Crystal & Symmetry & System & Functional & κ$_{lat}$ [W/(m K)] & Isotopically pure lattice thermal conductivity [W/(m K)] & Phonon thermal conductivity for a grain size of 100 nm [W/(m K)] & Thermal diffusivity of the lattice [mm²/s] & Isochoric heat capacity Cv [MJ/(m³ K)] & Anharmonic linewidth/frequency (heat-capacity-weighted, %) \\
\hline
orthorhombic BaCaZnP$_2$ & Cmc2$_1$, no. 36 & 300 K & r²SCAN+rVV10 & 2.6 & 2.7 & 1.8 & 1.8 & 1.47 & 1.8 \\